Computed values

MACE-MPA-0 (machine-learned potential) gives Mg2AlNbO6 (I4/m, No. 87) a min. optical phonon freq. at Γ (imag. as negative) of -256.2 cm^-1.

r²SCAN+SOC gives electrons in Li14P2O3N6 (P-3) an absolute Seebeck coefficient S(T = 600 K) at doping level N = 1e+18 cm⁻³ of -585 μV/K, an absolute Seebeck coefficient S(T = 600 K) at doping level N = 1e+19 cm⁻³ of -390 μV/K, an absolute Seebeck coefficient S(T = 600 K) at doping level N = 1e+20 cm⁻³ of -223 μV/K and an absolute Seebeck coefficient S(T = 600 K) at doping level N = 1e+21 cm⁻³ of -108 μV/K.

r²SCAN+rVV10 predicts that Pnma SrSnO3(010)/Fm-3m CaSe(100) has an interface separation energy of 1.98 J m⁻², a shortest interatomic distance across the interface of 2.38 Å and an interfacial dipole of -0.626 eV.

r²SCAN gives the (011) surface of La4Au3Ge (Pmm2) (ending in La over Au, Au, La, La and Ge) a workfunction of 3.3 eV.

r²SCAN predicts that ordered Hf0.5Zr0.5O2 (P21, No. 4) (absolute temperature 300 K) has a third-order force as a percentage of the second-order force for classical thermal displacements of 12, a Γ_4ph as a percentage of Γ_total for heat-carrying phonons of 3 and an off-diagonal contribution to lattice thermal conductivity in percent of 5.

SG4 predicts that LiAgHgSnS3Te (P1, No. 1) has a ΔEf of -0.4 eV atom⁻¹.

r²SCAN predicts that Ti6BiSb (Amm2, No. 38) (remark: metallic, and in good metals electrons carry most of the heat) has a bulk-to-shear modulus ratio of 2.22, a longitudinal sound velocity of 5.00 km s⁻¹, a vt of 2.65 km s⁻¹, a mean sound speed of 2.96 km s⁻¹, a θD of 335 K and a κph,min of 0.83 W/mK.

r²SCAN gives LiRhPdIn (F-43m, No. 216) a closest Li–Pd contact distance of 2.69 Å, a closest Li–Rh contact distance of 2.69 Å and a closest Rh–In contact distance of 2.69 Å.